{"compound": "Ba1 Cr1 N2", "space_group": "Cmce", "method": "r²SCAN+DMFT at 600 K", "relative DMFT spectral weight of the magnetic ions at the poorer gap edge (taken as 0 for no gap or a gap set by a wide band) [%]": 0.00}
{"compound": "Al1 Mn1 Si1", "space_group": "P4/nmm", "system": "double counting: fixed, bands: r2scan, kelvin: 600", "method": "r²SCAN+DMFT at 600 K with a fixed double counting", "relative DMFT spectral weight of the magnetic ions at the poorer gap edge (taken as 0 for no gap or a gap set by a wide band) [%]": 0.00}
{"compound": "Co2 Cu3 Se4", "space_group": "P-42m", "system": "double counting: fixed, bands: pbesol, kelvin: 600", "method": "PBEsol+DMFT at 600 K with a fixed double counting", "relative DMFT spectral weight of the magnetic ions at the poorer gap edge (taken as 0 for no gap or a gap set by a wide band) [%]": 0.00}
{"compound": "Co1 Ge1 Pd1", "space_group": "Cmcm", "system": "double counting: fixed, bands: pbesol, kelvin: 600", "method": "PBEsol+DMFT at 600 K with a fixed double counting", "relative DMFT spectral weight of the magnetic ions at the poorer gap edge (taken as 0 for no gap or a gap set by a wide band) [%]": 0.00}
{"compound": "Rh3 V5", "space_group": "P-4m2", "system": "j: 0.9, double counting: fixed, bands: pbesol, kelvin: 600", "method": "PBEsol+DMFT at 600 K with J = 0.9 eV and a fixed double counting", "relative DMFT spectral weight of the magnetic ions at the poorer gap edge (taken as 0 for no gap or a gap set by a wide band) [%]": 0.00}
{"compound": "Fe4 Ge7 Sc4", "space_group": "I4/mmm", "system": "u: 7.6, double counting: fixed, bands: pbesol, kelvin: 600", "method": "PBEsol+DMFT at 600 K with U = 7.6 eV and a fixed double counting", "relative DMFT spectral weight of the magnetic ions at the poorer gap edge (taken as 0 for no gap or a gap set by a wide band) [%]": 0.00}
{"compound": "B2 Ga2 Mn5", "space_group": "Cmce", "method": "PBEsol+DMFT at 600 K with a fixed double counting", "relative DMFT spectral weight of the magnetic ions at the poorer gap edge (taken as 0 for no gap or a gap set by a wide band) [%]": 0.00, "DMFT lasting moment m averaged over the Mn sites [μ_B]": 1.70}
{"compound": "Bi2 Fe4 O9", "space_group": "Pbam", "method": "PBEsol+DMFT at 600 K", "relative DMFT spectral weight of the magnetic ions at the poorer gap edge (taken as 0 for no gap or a gap set by a wide band) [%]": 6}
{"compound": "Au1 Fe1 Pd6", "space_group": "I4₁/amd", "method": "r²SCAN+DMFT at 600 K with a fixed double counting", "relative DMFT spectral weight of the magnetic ions at the poorer gap edge (taken as 0 for no gap or a gap set by a wide band) [%]": 0.00, "DMFT lasting moment m averaged over the Fe sites [μ_B]": 3.05}
{"compound": "As6 Co4 Fe2 K3", "space_group": "C2/m", "system": "j: 1.05, double counting: fixed, kelvin: 600", "method": "r²SCAN+DMFT at 600 K with J = 1.05 eV and a fixed double counting", "relative DMFT spectral weight of the magnetic ions at the poorer gap edge (taken as 0 for no gap or a gap set by a wide band) [%]": 0.00}
{"compound": "Fe1 Ge1 Mg1", "space_group": "P4/nmm", "system": "j: 0.95, double counting: fixed, bands: r2scan, kelvin: 600", "method": "r²SCAN+DMFT at 600 K with J = 0.95 eV and a fixed double counting", "relative DMFT spectral weight of the magnetic ions at the poorer gap edge (taken as 0 for no gap or a gap set by a wide band) [%]": 0.00}
{"compound": "Fe7 Rh1", "space_group": "Im-3m", "method": "PBEsol+DMFT at 600 K with a fixed double counting", "relative DMFT spectral weight of the magnetic ions at the poorer gap edge (taken as 0 for no gap or a gap set by a wide band) [%]": 0.00, "DMFT lasting moment m averaged over the Fe sites [μ_B]": 2.11}
{"compound": "Ti6CN2", "space_group": "P42/mnm", "method": "PBEsol+DMFT at 600 K with a fixed double counting", "relative DMFT spectral weight of the magnetic ions at the poorer gap edge (taken as 0 for no gap or a gap set by a wide band) [%]": 0.00}
{"compound": "Cr1 O5 Ti2", "space_group": "P-1", "method": "r²SCAN+DMFT at 600 K", "relative DMFT spectral weight of the magnetic ions at the poorer gap edge (taken as 0 for no gap or a gap set by a wide band) [%]": 62}
{"compound": "orthorhombic bismuth manganite", "method": "PBEsol+DMFT at 600 K", "relative DMFT spectral weight of the magnetic ions at the poorer gap edge (taken as 0 for no gap or a gap set by a wide band) [%]": 0.00}
{"compound": "C15 Fe1 N1 Ti15", "space_group": "R-3m", "system": "double counting: fixed, bands: pbesol, kelvin: 600", "method": "PBEsol+DMFT at 600 K with a fixed double counting", "relative DMFT spectral weight of the magnetic ions at the poorer gap edge (taken as 0 for no gap or a gap set by a wide band) [%]": 0.00}
{"compound": "ZrCoRh2", "space_group": "I4/mmm", "system": "double counting: fixed, bands: r2scan, kelvin: 600", "method": "r²SCAN+DMFT at 600 K with a fixed double counting", "relative DMFT spectral weight of the magnetic ions at the poorer gap edge (taken as 0 for no gap or a gap set by a wide band) [%]": 0.00}
{"compound": "Hf2 Ir1 Mn3", "space_group": "R-3m", "system": "double counting: fixed, bands: r2scan, kelvin: 300", "method": "r²SCAN+DMFT at 300 K with a fixed double counting", "relative DMFT spectral weight of the magnetic ions at the poorer gap edge (taken as 0 for no gap or a gap set by a wide band) [%]": 0.00}
{"compound": "Fe4 V1 Zr1", "space_group": "F-43m", "system": "double counting: fixed, bands: pbesol, kelvin: 600", "method": "PBEsol+DMFT at 600 K with a fixed double counting", "relative DMFT spectral weight of the magnetic ions at the poorer gap edge (taken as 0 for no gap or a gap set by a wide band) [%]": 0.00}
{"compound": "Ca6NbO8", "space_group": "Fm-3m", "method": "r²SCAN+DMFT at 600 K", "relative DMFT spectral weight of the magnetic ions at the poorer gap edge (taken as 0 for no gap or a gap set by a wide band) [%]": 76}
{"compound": "ScNi2Pd4", "space_group": "Cmmm", "system": "u: 7.0, double counting: fixed, bands: pbesol, kelvin: 600", "method": "PBEsol+DMFT at 600 K with U = 7 eV and a fixed double counting", "relative DMFT spectral weight of the magnetic ions at the poorer gap edge (taken as 0 for no gap or a gap set by a wide band) [%]": 0.00}
{"compound": "C5 Nb1 Zr5", "space_group": "C2/m", "method": "PBEsol+DMFT at 600 K with a fixed double counting", "relative DMFT spectral weight of the magnetic ions at the poorer gap edge (taken as 0 for no gap or a gap set by a wide band) [%]": 0.00}
{"compound": "O4 Sr2 Tc1", "space_group": "I4/mmm", "method": "PBEsol+DMFT at 600 K", "relative DMFT spectral weight of the magnetic ions at the poorer gap edge (taken as 0 for no gap or a gap set by a wide band) [%]": 68}
{"compound": "Ir1 Ti1 Zn1", "space_group": "P-3m1", "method": "r²SCAN+DMFT at 600 K with a fixed double counting", "relative DMFT spectral weight of the magnetic ions at the poorer gap edge (taken as 0 for no gap or a gap set by a wide band) [%]": 0.00}